DFT results

With r2SCAN meta-GGA, we obtain for tetragonal Sc3O4Br (No. 123) a volume of the conventional unit cell (Z = 1) of 115.4 Å³. Calculations on cubic Zr4BN3 (No. 221) with r2SCAN meta-GGA yield a volume of the conventional unit cell (8 atoms) of 100.9 Å³. Calculations on tetragonal ordered Zr0.5Ti0.5N (No. 123) with DFT (PBE) yield a volume of the conventional unit cell of 44.04 Å³, a number of atoms in the cell of 4 and a volume per atom of 11.01 Å³. Calculations on Ti2Ag (I4/mmm) with OFR2 yield a volume of the conventional unit cell of 100.5 Å³, a number of formula units Z of 2 and a volume per atom of 16.75 Å³.